DFT results

hexagonal Zr<sub>6</sub>Zn<sub>2</sub>P (No. 189)
functional: PET-MAD-S 1.6 (machine-learned potential)
cell volume V (9 atoms): 178.7 Å³

C1 N2 Ta2 W1 (Pm)
functional: r2SCAN
cell volume V: 68.15 Å³
number of formula units Z: 1

V3NiPt4 (Pmmm)
functional: r2SCAN
cell volume V (Z = 1): 111.9 Å³
volume per atom: 13.99 Å³

tetragonal LuInOSe<sub>2</sub> (No. 129)
functional: r2SCAN
cell volume V: 207.3 Å³
number of formula units Z: 2

tetragonal Mg<sub>3</sub>Lu<sub>4</sub>Al (No. 123)
functional: r2SCAN+D3(BJ)+SOC
cell volume V: 191.1 Å³
number of atoms in the cell: 8
volume per atom: 23.88 Å³

ScW5 (P2/m)
functional: r2SCAN
cell volume V: 98.35 Å³
number of atoms in the cell: 6
volume per atom: 16.39 Å³

NaAgS (P-6m2)
functional: MACE-MPA-0 (machine-learned potential)
cell volume V: 67.56 Å³
number of atoms in the cell: 3

rhombohedral BiSbTe<sub>3</sub> (No. 160)
functional: r2SCAN+D4
cell volume V (hexagonal axes): 514.2 Å³
number of formula units Z: 3

tetragonal Cs<sub>2</sub>Co<sub>2</sub>Se<sub>2</sub>Cl (No. 139)
functional: r2SCAN+rVV10
cell volume V: 359.4 Å³
number of formula units Z: 2
volume per atom: 25.67 Å³

cubic NiW<sub>2</sub>O<sub>7</sub> (No. 205)
functional: r2SCAN+U+rVV10
cell volume V: 667.2 Å³
number of formula units Z: 4

hexagonal zinc telluride (No. 186)
functional: PBE
cell volume V (4 atoms): 118.3 Å³
volume per atom: 29.57 Å³

monoclinic Zn<sub>2</sub>MoO<sub>4</sub>(SeO<sub>3</sub>) (No. 4)
functional: PBE+D3
remark: D3 may have made this false
cell volume V: 310.6 Å³
number of formula units Z: 2